Simulation summary

Crystal, Space group, Case, Theory, Remark, Result, expt.
NaCa2InCl8, P2/m, -, r²SCAN+rVV10, -, average Bader volume per Na atom 9.2 Å³; average Bader volume per Ca atom 13.2 Å³; average Bader volume per In atom 13.7 Å³; average Bader volume per Cl atom 32.8 Å³, -
BF3H2O, P2_1/c, -, r²SCAN+rVV10, -, elastic stiffness C46 1.0 GPa, -
dipotassium disulfide, P-62m, -, HSE06, -, calculated energy gap 2.62 eV, -
indium gallium zinc oxide, R3m, "bismuth at the indium position (Bi_{In}), 1 in every 4 substituted", HSE06, -, calculated largest eigenvalue gap in the neighborhood of the Fermi level 2.299 eV; calculated energy separation between the highest filled and lowest empty states 2.299 eV, undoped InGaZnO4 (R-3m): band gap = 3.5 eV (single crystal)
MoIr3, P63/mmc, -1.2% biaxial strain in the (11-20) plane, PET-MAD-S 1.6 (machine-learned potential), -, wavenumber of the lowest-lying optical phonon at the Brillouin zone centre (negative if imaginary) 93.51 1/cm, -
TaCo2Ga, Fm-3m, "-3.6% biaxial strain in the (001) plane, other dimensions held", PBEsol, -, wavenumber of the lowest-lying optical phonon at the Brillouin zone centre (negative if imaginary) 200.6 1/cm, -
CdPb4S5, I4, -, PBEsol, -, average volume per atom 24.6 Å^3/atom, -
BiNaRh, P4/nmm, -, r²SCAN, -, unscreened Drude plasma energy 3.53 eV; lowest principal unscreened plasma frequency 3.18 eV; lowest bulk plasmon energy 11.10 eV; opaque-surface solar absorptance α_sol 54 %; T_vis of a 10 nm film 35 %; bandwidth of hyperbolic dispersion 0.00 eV, -
BaMgMnTe3, Cmcm, -, r²SCAN+rVV10, -, net magnetic moment μ 0.00 Bohr magnetons per atom, -
MnNbS5, P21/m, -, r²SCAN+rVV10, -, occupation n_3d per Mn atom 5.3; EF-referenced center of mass of the occupied Mn 3d partial DOS -3.69 eV; occupation n_4d per Nb atom 4.0; occupation n_3p per S atom 4.4; EF-referenced center of mass of the occupied S 3p partial DOS -4.00 eV, -
AgCuSbTe3, P2_1/m, 121Sb Mössbauer parameters, r²SCAN+rVV10, -, isomer shift at Sb nuclei (InSb standard) -4.53 mm/s; electric quadrupole interaction parameter eQV_zz for antimony 4.14 mm/s; principal component of the electric field gradient at the antimony site -9.44 ×10²¹ V/m²; electric field gradient asymmetry η at the antimony nucleus 0.13, -
Co4Ga3Nb, R-3m, -, r²SCAN, -, reflectivity at 450 nm 55 %; reflectivity at 550 nm 49 %; reflectivity at 633 nm 52 %; reflectivity at 650 nm 52 %, -
barium fluorogermanate, R-3m, -, r²SCAN, has imaginary modes, high-frequency dielectric constant 2.25; refractive index 1.50; linear birefringence 0.026; reflectivity below the band gap 0.040; optical polarizability 7.76 Å³ per formula unit; highest longitudinal-optic (LO) polar mode frequency 653 1/cm, -
C2GaGeNb4, P-6m2, -, r²SCAN, -, Nb–C nearest-neighbor distance 2.19 Å; Nb–Ge nearest-neighbor distance 2.72 Å; Nb–Ga nearest-neighbor distance 2.81 Å, -
OsPPd, F-43m, in the unit cell of OsPdAs, PBEsol, -, wavenumber of the lowest-lying optical phonon at the Brillouin zone centre (negative if imaginary) 176.1 1/cm, -
La5Ru3Ge2, I213, -, r²SCAN, -, reflectivity at 450 nm 51 %; reflectivity at 550 nm 55 %; reflectivity at 633 nm 56 %; reflectivity at 650 nm 55 %, -